crystal  symmetry  functional  reflection dip wavelength λ_dip [nm]  reflectance at the dip [%]
La₃Pt₄Sn₄  Immm  r2SCAN meta-GGA  390  43